Computed values

* Mg₄S₃Te [Cm, #8]: r2SCAN formation energy -1.47 eV per atom
* niobium mononitride [Fm3̄m, #225]: r2SCAN+rVV10 formation energy -1.19 eV per atom [experiment: NbN (phase not stated): formation enthalpy -59 kcal/mol (298 K)]
* RuIr₅Ga₄ [P4/mmm, #123]: SevenNet-l3i5 (machine-learned potential) formation energy -0.29 eV per atom
* HfV₂N [P4/nmm, #129]: PET-OMat-S (machine-learned potential) formation energy -0.91 eV per atom
* La₄In₃ [R3̄, #148]: PBEsol formation energy -0.45 eV per atom
* AgInSn [I4mm, #107]: r2SCAN formation energy 0.10 eV per atom
* LaNi2SbN [Cmcm]: BEEF-vdW formation energy -0.64 eV per atom
* Pb₂Sn₂SeTe₃ [C2/m, #12]: PBEsol formation energy -0.36 eV per atom
* Nb₂Co₅Ir [I4/mmm, #139]: LDA (remark: doubtful: it includes the strain energy of another functional's geometry) formation energy -0.30 eV per atom
* KUPuCl₆ [P3̄1c, #163]: r2SCAN+U formation energy -2.26 eV per atom
* Ba₂ZrSTe₂Se [Immm, #71]: MS2 (remark: doubtful: it includes the strain energy of another functional's geometry) formation energy -1.80 eV per atom
* BeCu₂SiTe₄ [I4̄2m, #121]: PBEsol formation energy -0.11 eV per atom
* CsCaInO₃ [Cmcm, #63]: r2SCAN formation energy -2.19 eV per atom
* AlPbP [P3m1, #156]: r2SCAN formation energy -0.27 eV per atom
* PbAc₃Te₂ [Immm, #71]: r2SCAN+rVV10 formation energy -1.52 eV per atom
* Tl₂PmTbS₄ [P2/m, #10]: r2SCAN+rVV10 formation energy -1.71 eV per atom
* Fe₅GaAl₄ [Pmmm, #47]: r2SCAN formation energy -0.19 eV per atom
* Na2RaU2O7 [I4/mmm]: r2SCAN+U formation energy -3.12 eV per atom
* CrBrI₂ [Ama2, #40]: rVV10 (remark: not the ground state) formation energy -0.84 eV per atom
* LiP₂ [P2₁/c, #14]: r2SCAN formation energy -0.47 eV per atom
* ZrCoNi [Cmcm, #63]: HSE06 formation energy -0.09 eV per atom
* LiGaSnO₄ [Imma, #74]: r2SCAN formation energy -2.02 eV per atom
* Hg₃Zn₂S₂Te₃ [Imm2, #44]: LDA formation energy -0.33 eV per atom
* Y₂Sc₂CAs₂ [I4/mmm, #139]: SCAN (remark: doubtful: it includes the strain energy of another functional's geometry) formation energy -1.20 eV per atom